Calculated properties

YRh5InAs2 (space group P4/mmm)
functional: r²SCAN
absorption cross section per particle volume (C_abs/V) for a small sphere immersed in water, 400 to 700 nm: 16 μm²/μm³
absorption cross section per particle volume (C_abs/V) for a small sphere immersed in water, 700 to 1350 nm: 3.0 μm²/μm³

ZnPtMg (space group Imma)
functional: r²SCAN
absorption cross section per particle volume (C_abs/V) for a small sphere immersed in water, 400 to 700 nm: 25 μm²/μm³
absorption cross section per particle volume (C_abs/V) for a small sphere immersed in water, 700 to 1350 nm: 4.8 μm²/μm³

Ba5Pd6Ge6 (space group Im-3m)
functional: r²SCAN
absorption cross section per particle volume (C_abs/V) for a small sphere immersed in water, 400 to 700 nm: 15 μm²/μm³
absorption cross section per particle volume (C_abs/V) for a small sphere immersed in water, 700 to 1350 nm: 10 μm²/μm³

CoRuP4 (space group P2/m)
functional: r²SCAN
absorption cross section per particle volume (C_abs/V) for a small sphere immersed in water, 400 to 700 nm: 4.4 μm²/μm³
absorption cross section per particle volume (C_abs/V) for a small sphere immersed in water, 700 to 1350 nm: 1.6 μm²/μm³

PdMgSc (space group Cmcm)
functional: r²SCAN
absorption cross section per particle volume (C_abs/V) for a small sphere immersed in water, 400 to 700 nm: 26 μm²/μm³
absorption cross section per particle volume (C_abs/V) for a small sphere immersed in water, 700 to 1350 nm: 6.5 μm²/μm³

PtGa (space group Pnma)
functional: r²SCAN
absorption cross section per particle volume (C_abs/V) for a small sphere immersed in water, 400 to 700 nm: 14 μm²/μm³
absorption cross section per particle volume (C_abs/V) for a small sphere immersed in water, 700 to 1350 nm: 7.4 μm²/μm³

AlGaIrRh (space group F-43m)
functional: r²SCAN
absorption cross section per particle volume (C_abs/V) for a small sphere immersed in water, 400 to 700 nm: 15 μm²/μm³
absorption cross section per particle volume (C_abs/V) for a small sphere immersed in water, 700 to 1350 nm: 7.0 μm²/μm³

Rh2Mg9La (space group I4_1/amd)
functional: r²SCAN
absorption cross section per particle volume (C_abs/V) for a small sphere immersed in water, 400 to 700 nm: 20 μm²/μm³
absorption cross section per particle volume (C_abs/V) for a small sphere immersed in water, 700 to 1350 nm: 4.6 μm²/μm³

Bi2VSc6 (space group P-62m)
functional: r²SCAN
absorption cross section per particle volume (C_abs/V) for a small sphere immersed in water, 400 to 700 nm: 15 μm²/μm³
absorption cross section per particle volume (C_abs/V) for a small sphere immersed in water, 700 to 1350 nm: 4.8 μm²/μm³

ZnIr5Hf4 (space group P4/mmm)
functional: r²SCAN
absorption cross section per particle volume (C_abs/V) for a small sphere immersed in water, 400 to 700 nm: 14 μm²/μm³
absorption cross section per particle volume (C_abs/V) for a small sphere immersed in water, 700 to 1350 nm: 6.1 μm²/μm³

AlGa4Ag2 (space group R-3m)
functional: r²SCAN
absorption cross section per particle volume (C_abs/V) for a small sphere immersed in water, 400 to 700 nm: 5.3 μm²/μm³
absorption cross section per particle volume (C_abs/V) for a small sphere immersed in water, 700 to 1350 nm: 1.9 μm²/μm³

Al2Pt2MgCa (space group P-3m1)
functional: r²SCAN
absorption cross section per particle volume (C_abs/V) for a small sphere immersed in water, 400 to 700 nm: 28 μm²/μm³
absorption cross section per particle volume (C_abs/V) for a small sphere immersed in water, 700 to 1350 nm: 4.6 μm²/μm³

Al3MgSr2 (space group R-3m)
functional: r²SCAN
absorption cross section per particle volume (C_abs/V) for a small sphere immersed in water, 400 to 700 nm: 22 μm²/μm³
absorption cross section per particle volume (C_abs/V) for a small sphere immersed in water, 700 to 1350 nm: 4.7 μm²/μm³

Co2MnSn (space group Fm-3m)
functional: r²SCAN
absorption cross section per particle volume (C_abs/V) for a small sphere immersed in water, 400 to 700 nm: 9.0 μm²/μm³
absorption cross section per particle volume (C_abs/V) for a small sphere immersed in water, 700 to 1350 nm: 9.4 μm²/μm³

Hf4Pd2In5 (space group P2/m)
functional: r²SCAN
absorption cross section per particle volume (C_abs/V) for a small sphere immersed in water, 400 to 700 nm: 14 μm²/μm³
absorption cross section per particle volume (C_abs/V) for a small sphere immersed in water, 700 to 1350 nm: 4.4 μm²/μm³

TiSc3N4 (space group Cmmm)
functional: r²SCAN
absorption cross section per particle volume (C_abs/V) for a small sphere immersed in water, 400 to 700 nm: 6.7 μm²/μm³
absorption cross section per particle volume (C_abs/V) for a small sphere immersed in water, 700 to 1350 nm: 24 μm²/μm³